Simulation summary

Formula  Space group  Method  Remark  Result
CsBH4  P42/nmc  r²SCAN  -  calculated VBM–CBM gap 6.1 eV
CdGaBrCl4  C2/m  r2SCAN+rVV10  -  average partial charge on cadmium by Bader partitioning 1.11 e; average partial charge on gallium by Bader partitioning 1.64 e; average partial charge on bromine by Bader partitioning -0.47 e; average partial charge on chlorine by Bader partitioning -0.57 e
SnZnSe$_{2}$  #156  r2SCAN+D3(BJ)  without LO-TO splitting  highest-frequency Γ mode without LO–TO splitting 266 1/cm
Ti$_{2}$AlSn  #119  r²SCAN  -  lattice constant a 3.965 Å; lattice parameter c 8.987 Å; mass density 5.676 g cm⁻³; mean NN distance 2.804 Å
Rb2PdSSe  Imm2  PET-OMAD-S (machine-learned potential)  without LO-TO splitting  highest-frequency Γ mode without LO–TO splitting 306 1/cm
Li$_{2}$ScNpS$_{4}$  #10  r²SCAN  -  local magnetic moment on Sc 0.05 Bohr magnetons; local magnetic moment on Np 3.56 Bohr magnetons
half-Heusler FeTiTe  -  r²SCAN  -  heat capacity per unit mass at constant volume and 298 K 0.293 J/g·K
ZrTa2P  Cmcm  r²SCAN  -  nearest-neighbour Ta–P distance 2.54 Å; nearest-neighbour Zr–P distance 2.76 Å